luzonite-type In0.75Ga0.25As [P-43m, #215], Sn replacing In (SnIn), at the defect's most favorable μ limit / r2SCAN+rVV10 with HSE06 band edges / defect formation energy E^f for a mid-gap Fermi level -0.22 eV
Rb2KZnBr5 [I4/mcm] / r2SCAN+rVV10 / in-plane (ab) electron effective mass 0.41 m₀ / electron m* (∥ c) 0.37 m₀
NaPO2F2 [P-1] / hybrid DFT (HSE06) / calculated direct band gap 7.22 eV / calculated electronic band gap Eg with SOC included 7.22 eV
ordered LaZnAl0.75In0.25 [Pm, #6], uniaxial strain ε = -2.25% along [100] / DFT (r2SCAN) / atomic volume 23.4 A^3/atom
NiRh4CuIn2 [P4/mmm, #123] / r2SCAN + SOC / nickel orbital moment m_orb for S ∥ c 0.086 μB / Ni orbital moment for magnetization along the a axis 0.090 μB
Mg5In2Al [I4/mmm, #139] / DFT (r2SCAN) / L* 95 / CIELAB a* -1 / b* coordinate in CIELAB colour space 1 / C*ab 1
CrCu3As2 [P-4m2, #115] / PBEsol+DMFT / largest long-lived d-shell local moment in the paramagnetic state 2.375 μB / largest instantaneous d-shell moment m_inst 2.946 μB
Li3Mn4PaO12 [Im-3, #204] / r2SCAN+U / valence-band effective DOS at 300 K 9.6e+20 cm^-3 / spacing between the uppermost valence band and the next one of like spin 0.00 eV / energy separation between the spin-up and spin-down valence-band maxima 0.21 eV
CeFe2Al8 [Pbam] / DFT (r2SCAN) / maximum sphere-projected spin moment 1.67 μB / energy difference E_non-AM − EAM between the most stable non-altermagnetic and altermagnetic orders -15 meV per magnetic atom
Na2MnRuO6 [P2_1/c, #14] / r2SCAN+U / Mn quadrupolar coupling magnitude 1.23 MHz / highest-frequency Mn NQR line 0.342 MHz / ruthenium electric field gradient (Vzz) 1.24 ×10²¹ V/m² / (Vxx − Vyy)/Vzz at the Ru site 0.29 / Ru quadrupolar coupling magnitude 13.7 MHz / highest-frequency Ru NQR line 4.05 MHz
Ti3Co2 [P4/mmm, #123] / DFT (r2SCAN) / Im ε_inter at ħω = 0.5 eV 63 / Im ε_inter at ħω = 0.75 eV 39 / Im ε_inter at ħω = 1 eV 25 / Im ε_inter at ħω = 1.25 eV 21 / Im ε_inter at ħω = 1.5 eV 21 / Im ε_inter at ħω = 2 eV 19
Pt5GaSn [P4/mmm, #123] / DFT (r2SCAN) / minimum platinum–tin bond distance d_min 2.72 Å / minimum platinum–gallium bond distance d_min 2.75 Å / nearest-neighbour Pt–Pt distance 2.75 Å